First-principles data

Q: What does r2SCAN+D4 give for CdH2O2 (No. 44)?
A: The calculated density is 4.84 g/cm3.
As measured, CdH2O2 (hexagonal, P-3m1) has a density of 4.79 g/cm³.

Task: estimate the r²SCAN result for Cs2Rb2(N3)3Cl (Pn-3).
Answer: ΔH_f -0.46 eV per atom

Q: What does r2SCAN+U, scaled to measurement give for BaZnO2 (barium zinc oxide) (No. 63) (ion: Mn2+)?
A: The r²SCAN+U emission energy E_em of Mn²⁺ is 2.24 eV.

Q: What does r2SCAN+U give for Mn2V3O8 (manganese vanadium oxide) (No. 186)?
A: The maximum local magnetic moment is 4.08 μB, the magnetic polarization J is 1.06 T and the E(lowest non-FM order) − E(FM) is 5 meV per magnetic atom.

Q: What does r²SCAN give for KLiSe (potassium lithium selenide) (No. 129)?
A: The net magnetic moment μ is 0.00 μ_B/atom.

Task: estimate the PBEsol result for GaHSiSr (No. 156).
Answer: elastic constant C33 65.65 GPa, elastic constant C44 44.25 GPa, ν_H 0.179, longitudinal sound speed in the polycrystalline material 5.195 km/s, transverse wave speed c_T in a polycrystalline solid 3.248 km/s and Debye temperature derived from elastic moduli 406.0 K

Task: estimate the r²SCAN result for the (0001) surface of intermetallic ZnAg3 (No. 194) (9.3 Å slab) (remark: doubtful).
Answer: density of electronic states g(E) within roughly 0.2 eV on either side of the Fermi level 0.314 states/eV per atom

Q: What does r²SCAN give for K2WO4 (potassium tungsten oxide) (No. 12)?
A: The calculated density is 4.23 g/cm3 and the cohesive energy is 5.38 eV per atom.
In the lab, K2WO4 (C2/m) shows a density of 4.208 g/cm³ (monoclinic).

Q: What does PBE give for MnMoF6 (manganese molybdenum fluoride) (No. 148)?
A: The net magnetic moment μ is 0.38 μ_B/atom.

Q: What does r²SCAN give for Tl3VO4 (thallium vanadium oxide) (No. 121)?
A: The theoretical smallest direct band-gap energy E_g,dir is 2.19 eV.

Task: estimate the r²SCAN result for AsNbSi (No. 129).
Answer: net magnetic moment μ 0.00 μ_B/atom

Q: What does PET-OMAD-S (machine-learned potential) give for MgGeN2 (R-3m) (+0.8% uniaxial strain along [0001])?
A: The strain energy is 0.822 meV atom⁻¹ and the σ_uniaxial (tensile > 0) is 3.502 GPa.

Q: What does r2SCAN+rVV10 give for Ba2Ge3Te (Cmcm)?
A: The net magnetic moment μ is 0.00 μ_B/atom.

Task: estimate the r2SCAN+rVV10 result for ScInSe3 (scandium indium selenide) (No. 160).
Answer: shear modulus G 19.7 GPa and elastic modulus 50.1 GPa

Q: What does HSE06 give for ClF3 (C2/m)?
A: The theoretical smallest direct band-gap energy E_g,dir is 4.32 eV.

Q: What does r²SCAN give for CuCdGaS3 (Cm)?
A: The average volume per atom is 20.7 A^3/atom.